DFT results

crystal  symmetry  theory  result
H3 Pd4  Pm-3m  DFT-r2SCAN  conventional cell volume (7 atoms) 67.41 Å³
Ag1 Ba2 Br6 Li1  R3  vdW-DF  conventional cell volume (hexagonal axes) 1032 Å³; number of atoms in the cell 30; volume per atom 34.41 Å³
Cd3 S2 Se1  P2/m  DFT-PBEsol  conventional cell volume 247.8 Å³; number of formula units Z 2; volume per atom 20.65 Å³
Cd2 Se3 Zn1  P3m1  PET-OMAD-S (machine-learned potential)  conventional cell volume 314.3 Å³; number of formula units Z 2
Al2 Br8 Hg5  P-1  r²SCAN+D4  conventional cell volume (Z = 1) 465.3 Å³
Au3 C6 Li1 Na2  R32  HISS  conventional cell volume (hexagonal axes, Z = 3) 715.8 Å³
C1 Si1 Sn1  P3m1  r²SCAN+rVV10  conventional cell volume 103.8 Å³; number of atoms in the cell 6
Fe1 Ga5 U1  P4/mmm  PET-OMat-S (machine-learned potential)  conventional cell volume (7 atoms) 121.9 Å³